Simulation summary

Task: estimate the DFT (r2SCAN) result for cubic La2CuIn in Fm-3m.
Answer: volume of the conventional unit cell 454.4 Å³ and number of atoms in the cell 16